DFT results

At the PBEsol level, NaCuCo2O4 (sodium copper cobalt oxide) [P-1] (remark: doubtful: it relaxed to a cell whose proportions differ from the given one's by over 8%) shows a volume of the conventional unit cell of 72.13 Å³ and a number of atoms in the cell of 8. At the r²SCAN+SOC level, NbMoSi4 [P4/mmm] shows a volume of the conventional unit cell of 83.82 Å³ and a number of formula units Z of 1. According to r2SCAN, CrCoB8 (chromium cobalt boride) [P2/m] has a cell volume V of 72.70 Å³, a number of atoms in the cell of 10 and a volume per atom of 7.270 Å³. At the PBEsol level, NiAl3Ge3 (nickel aluminum germanide) [P-3m1] shows a cell volume V of 1332 Å³, a number of formula units Z of 10 and a volume per atom of 19.03 Å³. At the r²SCAN+rVV10 level, Cu2HgSiTe3S [Cm] shows a cell volume of 404.3 Å³ and a number of atoms in the cell of 16. According to r2SCAN, Ru3InSi2 (ruthenium indium silicide) [P4/mmm] has a unit cell volume (6 atoms) of 82.35 Å³ and a volume per atom of 13.73 Å³. At the PBE+D3(BJ) level, LiH4N3C3O4 [P-1] shows a cell volume V (Z = 2) of 275.5 Å³. At the r2SCAN level, SrPd2Ge2 (strontium palladium germanide) [I4/mmm] shows a conventional cell volume (10 atoms) of 199.1 Å³ and a volume per atom of 19.91 Å³. At the r²SCAN+SOC level, Ti3N4 (titanium nitride) [Pnma] shows a unit cell volume (Z = 4) of 279.1 Å³ and a volume per atom of 9.970 Å³. At the r²SCAN+U level, CsCo2F7 (cesium cobalt fluoride) [I4/mcm] shows a conventional cell volume of 599.2 Å³, a number of atoms in the cell of 40 and a volume per atom of 14.98 Å³. According to r2SCAN, BaCaSi4 (barium calcium silicide) [P6/mmm] has a unit cell volume of 271.7 Å³, a number of formula units Z of 2 and a volume per atom of 22.64 Å³. According to PBEsol, Hg5SnSTeSe4 [Cm] has a unit cell volume (24 atoms) of 569.0 Å³. According to PET-OMat-S (machine-learned potential), Ge has a cell volume (8 atoms) of 191.9 Å³. At the PBEsol level, CaAuC2 (calcium gold carbide) [Amm2] shows a cell volume V (Z = 2) of 116.2 Å³ and a volume per atom of 14.52 Å³. At the rigid-ion Morse (force field) level, Zr3TiO8 (zirconium titanium oxide) [Amm2] (remark: doubtful) shows a cell volume of 258.8 Å³ and a number of atoms in the cell of 24. According to r²SCAN+rVV10, Rb2Er(SeO3)F3 [R3m] has a unit cell volume (hexagonal axes, Z = 3) of 492.3 Å³. According to HSEsol, CoCuAl2 [Imm2] has a unit cell volume of 95.49 Å³, a number of atoms in the cell of 8 and a volume per atom of 11.94 Å³. According to PBEsol, TaNb2MoCo8 intermetallic [P3m1] has a volume of the conventional unit cell (Z = 1) of 144.9 Å³. According to HSE06, antiperovskite Ca3SnO has a conventional cell volume of 112.4 Å³, a number of formula units Z of 1 and a volume per atom of 22.49 Å³. At the r2SCAN level, alpha-Ta5Si3 [I4/mcm] shows a cell volume of 505.3 Å³, a number of atoms in the cell of 32 and a volume per atom of 15.79 Å³. According to PBE, SnO2 (tin oxide) [P3221] has a unit cell volume of 165.1 Å³ and a number of formula units Z of 3. At the GFN1-xTB (tight binding) level, Ge7C [P3m1] shows a unit-cell volume of 172.0 Å³ and a number of atoms in the cell of 8. According to LDA, Mg2Nb2Se7 (magnesium niobium selenide) [C2/m] has a volume of the unit cell of 588.2 Å³ and a number of formula units Z of 2. According to PBE, alpha-Dy2S3 has a unit-cell volume (Z = 4) of 432.4 Å³.